DFT results

When BePt₂Mg (P4/mmm) is calculated with r2SCAN, the volume of the conventional unit cell is 53.56 Å³ and the number of formula units Z is 1.
When MoGa5 (I4/m) is calculated with r2SCAN, the unit cell volume (48 atoms) is 884.2 Å³ and the volume per atom is 18.42 Å³.